isotropic Eliashberg theory in r2SCAN run on Ho3N2Se (space group P63/mmc) finished: isotropic Eliashberg T_c (r2SCAN, SOC-corrected where applicable) = 0.0 K